First-principles data

Calculations on Sn2Ga3NiLa3 (#189) with DFT (r2SCAN) yield a V_zz at the La nucleus of 5.25 ×10²¹ V/m², an asymmetry parameter η of the La EFG tensor of 0.73, a magnitude of the La quadrupole coupling constant of 26.1 MHz, a highest pure quadrupole resonance frequency of lanthanum of 5.28 MHz, a V_zz at the Ni nucleus of 0.91 ×10²¹ V/m² and an asymmetry parameter η of the Ni EFG tensor of 0.00.
Calculations on Ni7Zr2 (#12) with DFT (r2SCAN) yield a V_zz at the Zr nucleus of 4.73 ×10²¹ V/m², an asymmetry parameter η of the Zr EFG tensor of 0.07, a magnitude of the Zr quadrupole coupling constant of 20.1 MHz and a highest pure quadrupole resonance frequency of zirconium of 6.03 MHz.
Calculations on Hf2Co2Ag (P4/mbm) with DFT (r2SCAN) yield a V_zz at the Hf nucleus of 19.4 ×10²¹ V/m², an asymmetry parameter η of the Hf EFG tensor of 0.34, a magnitude of the Hf quadrupole coupling constant of 1579 MHz, a highest pure quadrupole resonance frequency of hafnium of 334 MHz, a V_zz at the Co nucleus of -3.00 ×10²¹ V/m² and an asymmetry parameter η of the Co EFG tensor of 0.45.
With DFT (r2SCAN), we obtain for Pt4Pd3Fe (#12) a V_zz at the Fe nucleus of 4.29 ×10²¹ V/m².
With r2SCAN+rVV10, we obtain for ZrPu2Rb2S6 (#12) a V_zz at the Rb nucleus of -5.46 ×10²¹ V/m², an asymmetry parameter η of the Rb EFG tensor of 0.13, a magnitude of the Rb quadrupole coupling constant of 17.6 MHz, a highest pure quadrupole resonance frequency of rubidium of 8.84 MHz, a V_zz at the Zr nucleus of -1.04 ×10²¹ V/m² and an asymmetry parameter η of the Zr EFG tensor of 0.17.
Calculations on Pu2CrCs2Se6 (#12) with r2SCAN+rVV10 yield a V_zz at the Cs nucleus of -12.8 ×10²¹ V/m², an asymmetry parameter η of the Cs EFG tensor of 0.19, a magnitude of the Cs quadrupole coupling constant of 1.06 MHz, a highest pure quadrupole resonance frequency of cesium of 0.227 MHz, a V_zz at the Cr nucleus of -0.97 ×10²¹ V/m² and an asymmetry parameter η of the Cr EFG tensor of 0.96.
Calculations on MnTi3 (#71) with DFT (r2SCAN) yield a V_zz at the Mn nucleus of 3.83 ×10²¹ V/m², an asymmetry parameter η of the Mn EFG tensor of 0.10, a magnitude of the Mn quadrupole coupling constant of 30.6 MHz and a highest pure quadrupole resonance frequency of manganese of 9.16 MHz.
With r2SCAN+rVV10, we obtain for Rb2Pa2NpSe6 (C2/m) a V_zz at the Rb nucleus of -4.08 ×10²¹ V/m², an asymmetry parameter η of the Rb EFG tensor of 0.02, a magnitude of the Rb quadrupole coupling constant of 13.2 MHz and a highest pure quadrupole resonance frequency of rubidium of 6.59 MHz.